Within r2SCAN, monoclinic Ba2Zn3Al (Cm) is found to have an EFG tensor eigenvalue Vzz for Al of 0.69 ×10²¹ V/m², an asymmetry parameter η of the Al EFG tensor of 0.31, a modulus of the aluminum nuclear quadrupole coupling e²Qq/h of 2.43 MHz and a maximum aluminum nuclear quadrupole resonance (NQR) frequency of 0.717 MHz.